Simulation summary

monolayer indium monoselenide/zirconium silicon telluride
functional: r2SCAN+rVV10 with HSE06 band edges
remark: this method failed a lab check: a barrier's change between two contacts, against spectra
electron barrier: 0.855 eV
hole barrier: 1.56 eV